r2SCAN run on AgCuMgSiSe4 (I-4) finished: volume of the unit cell = 374.9 Å³, number of formula units Z = 2